Calculated properties

formula	symmetry	case	theory	calculated E_gap [eV]
Na1 O8 Pu1 S1 W1	I-4, no. 82	-	DFT-r2SCAN	0.61
AuNb2Se4 (gold niobium selenide)	P3m1, no. 156	-	r²SCAN+rVV10	0.00
NaOH	P21/m	-	DFT-HSE06	5.37
C8H20Cu2I2N4S4	P-1	+1.5% biaxial strain in the (010) plane, other dimensions held	DSH+SOC	4.95
Bi4 O4 Se3	Amm2, no. 38	-	DFT-HSE06	1.25
KPdUSe3 (potassium palladium uranium selenide)	Cmcm, no. 63	-	DFT-HSE06	0.66
Ag3PtF8 (silver platinum fluoride)	C222, no. 21	-	DFT-HSE06	0.17
Ta4NbRe3 intermetallic	Pmmm, no. 47	-	DFT-r2SCAN	0.00
Mg2Zn3Se5	R3m	-	DFT (LDA)	1.50
KScCl4 (potassium scandium chloride)	Pbcn, no. 60	-	DFT-HSE06	5.54
Mg2PtPd3 intermetallic	Cmmm, no. 65	-	HSE12s	0.00
ZrCo4P2	P42/mnm	(001) surface, 7.0 Å film	DFT-HSE06	0.00
FeInZrSe3 (iron indium zirconium selenide)	Cmcm, no. 63	-	DFT-HSE06	0.00
ZrTa2MoSi2 (zirconium tantalum molybdenum silicide)	Cm, no. 8	-	DFT (LDA)	0.00
Tl3Sc2PaS6 (thallium scandium protactinium sulfide)	C2/m, no. 12	-	DFT-HSE06	0.00
ordered Fe3Sn0.5Ge0.5	P4/mmm, no. 123	cell parameters taken from Fe6GaGe	HISS	0.00